Simulation summary

At the r2SCAN level, TiNbN2 in P63/mmc shows a unit-cell volume (8 atoms) of 80.72 Å³.

At the r2SCAN level, ClF3H2K6 in C2/m, no. 12 shows a cell volume of 529.9 Å³, a number of atoms in the cell of 24 and a volume per atom of 22.08 Å³.

According to WC, BiIMg2 in P4/mmm, no. 123 has a unit cell volume of 114.7 Å³ and a number of formula units Z of 1.

At the HSE12s level, BCo2 in I4/mcm, no. 140 (remark: doubtful: it relaxed to a cell whose proportions differ from the given one's by over 8%) shows a cell volume V of 115.0 Å³ and a number of atoms in the cell of 12.

At the r2SCAN level, Hf4AuZnN2 in P-6m2 shows a volume of the conventional unit cell of 125.5 Å³ and a number of formula units Z of 1.

At the PBE level, CrH8Th in Amm2, no. 38 shows a volume of the unit cell (Z = 2) of 148.2 Å³ and a volume per atom of 7.410 Å³.

At the r2SCAN+rVV10 level, Hf2Sb3Te in P4mm, no. 99 shows a conventional cell volume of 145.7 Å³ and a number of formula units Z of 1.

According to r2SCAN+U+rVV10, Ca4FeO5 in R-3m has a volume of the conventional unit cell (hexagonal axes) of 769.8 Å³, a number of formula units Z of 6 and a volume per atom of 12.83 Å³.

At the rigid-ion Morse (force field) level, O3SrTi in P4mm, no. 99 (remark: doubtful) shows a unit cell volume (5 atoms) of 60.36 Å³.

According to r2SCAN, B2CoIr2Sc in Cmmm, no. 65 has a unit cell volume (12 atoms) of 142.2 Å³ and a volume per atom of 11.85 Å³.

At the PBE level, orthorhombic GeNi in Pnma, no. 62 shows a unit cell volume of 109.6 Å³, a number of atoms in the cell of 8 and a volume per atom of 13.69 Å³.

According to vdW-DF2, orthorhombic perovskite O3PbSr has a conventional cell volume of 326.4 Å³ and a number of atoms in the cell of 20.

According to r2SCAN+D3(BJ)-ATM, NaO4PPt in I4/mcm, no. 140 has a cell volume V of 397.6 Å³ and a number of atoms in the cell of 28.

At the r2SCAN+rVV10 level, C22H12Cl2 in P21/c shows a unit cell volume of 729.4 Å³ and a number of formula units Z of 2.

According to r2SCAN+D3(BJ), BiSbSe3 in R3m, no. 160 has a unit cell volume (hexagonal axes, 15 atoms) of 420.0 Å³.

According to PBEsol, Hf7N16Sr8V in C2/m, no. 12 has a volume of the conventional unit cell (64 atoms) of 874.2 Å³.